[SevenNet-l3i5 (machine-learned potential)] Ni₅InP [P4/mmm]: elastic constant C44 = 53.46 GPa, Poisson's ratio (Hill average) = 0.354, longitudinal speed of sound in a polycrystal = 5.348 km/s, transverse speed of sound in a polycrystal = 2.544 km/s, elastic Debye temperature = 367.5 K
[r2SCAN] Sr₂Ir₃PdSn₄ [P-4m2]: states at the Fermi level = 0.66 per eV per atom
[HSE06] Cs₂MnI₆ [Fm-3m]: sizes of the largest moments within atomic spheres (Mn) = 4.10 μB, sizes of the largest moments within atomic spheres (I) = 0.14 μB
[HSEsol] Be₄TeO₇ [P6₃mc]: computed least direct gap = 4.88 eV, computed band gap with spin-orbit coupling = 4.89 eV, density = 4.29 g/cm³, energy above competing phases = -68 meV/atom [lab value: Be4TeO7 (cubic, F-43m): density = 4.2 g/cm³ (powder, measured density)]
[HSE06] NbZrCGe [P-6m2]: lowest optical phonon at the zone centre (negative if imaginary) = 96.69 cm⁻¹
[HSE06] Au₄InSn₂Sb [Pmm2]: computed band gap = 0.00 eV
[r2SCAN] CuAl2-type FeGe₂, (112)-oriented surface: work function = 4.33 eV
[r2SCAN] Cu3PSe4 [Pmn21]: net moment = 0.00 μB per atom
[r2SCAN] LuMo(PO₄)₃ [R3c]: density = 3.64 g/cm³, energy above competing phases = 55 meV/atom, cohesive energy = 5.71 eV/atom
[r2SCAN + spin-orbit coupling] ZrTi₂Te₄ [C2/m]: spin magnetisation = 0.10 T
[r2SCAN+rVV10] CuGa₃As₂Te₂ [P-4m2], (114)-oriented surface, CuGa₃As₂Te₂-terminated, with CuGa₃As₂Te₂ beneath, from the bulk band edges: surface ionization energy = 4.66 eV
[r2SCAN] ScPd₆Zn₅ [Cmmm]: mean Bader basin volume (Sc) = 9.7 Å³, mean Bader basin volume (Pd) = 17.5 Å³, mean Bader basin volume (Zn) = 11.8 Å³
[r2SCAN] MoRhIr₄ [Cmmm]: field gradient Vzz (Mo) = 2.33 ×10²¹ V/m², field gradient's asymmetry (Mo) = 0.22, quadrupole coupling size (Mo) = 1.24 MHz, highest NQR line (Mo) = 0.368 MHz, field gradient Vzz (Rh) = -1.14 ×10²¹ V/m², field gradient's asymmetry (Rh) = 0.69
[r2SCAN] PbCdZnO₄ [Imma]: electron density of states mass = 0.18 m_e, effective density of conduction states at 300 K = 2e+18 per cm³, distance to the next conduction band = 2.24 eV, hole mass = 2.3 m_e, hole density of states mass = 3.7 m_e, effective density of valence states at 300 K = 1.8e+20 per cm³
[HSE06] β-Si3N4 [P63/m], Pd on Si's site: zero phonon line (electron capture at charge -1) = 3.11 eV, relaxation energy (electron capture at charge -1) = 0.96 eV, mean phonon energy (electron capture at charge -1) = 81 meV, classical barrier to nonradiative capture (electron capture at charge -1) = 1.20 eV, emission peak if radiative (electron capture at charge -1) = 2.15 eV, emission width at 300 K (electron capture at charge -1) = 0.69 eV
[r2SCAN] SrAuGe [P-6m2]: energy of formation = -0.75 eV per atom
[r2SCAN+rVV10 with HSE06 band edges] R-3 CaSnF₆ (01-12) grown on Pnma strontium zinc oxide (001): valence offset (film less substrate) = -3.85 eV, conduction offset (film less substrate) = 0.269 eV
[r2SCAN] SrIn₂Al₂ [I4/mmm]: interband ε2 (0.5 eV) = 33, interband ε2 (0.75 eV) = 22, interband ε2 (1 eV) = 18, interband ε2 (1.25 eV) = 22, interband ε2 (1.5 eV) = 31, interband ε2 (2 eV) = 29
[r2SCAN] MgF₂ [I4₁/amd], T/K = 600: lattice thermal conductivity = 7.1 W/(m K), isotopically pure lattice thermal conductivity = 7.1 W/(m K), lattice thermal conductivity in 100 nm grains = 6.1 W/(m K), lattice thermal diffusivity = 2.2 mm²/s, isochoric heat capacity = 3.27 MJ/(m³ K), heat capacity weighted anharmonic linewidth percent of frequency = 4.0
[PBEsol] Ti₃Cu₄ [I4/mmm], +0.5% axial strain in the [001] direction: net moment = 0.05 μB per atom
[HSE06+BSE] ZnPSeS₂ [C2/m]: refractive index at 589 nm with excitons = 2.825
[r2SCAN+rVV10] C₃₀H₂₈F₄N₁₂O₆ [P-1]: energy of formation = -0.25 eV per atom
[r2SCAN] Sn₂PbCd₂S₅ [C2/m]: mean distance from Pb to its 6 nearest neighbours = 2.938 Å, mean distance from Sn to its 6 nearest neighbours = 2.901 Å
[r2SCAN+rVV10 with HSE06 band edges] C₆H₇BrO₃ [P2₁2₁2₁], H vacancy, position 4a, x/a = 0.18, y/b = 0.22, z/c = 0.18 (remark: further charges may be stable): transition level above valence band (+1/0) = 0.29 eV, transition level below conduction band (+1/0) = 5.07 eV, transition level above valence band (0/-1) = 3.32 eV, transition level below conduction band (0/-1) = 2.05 eV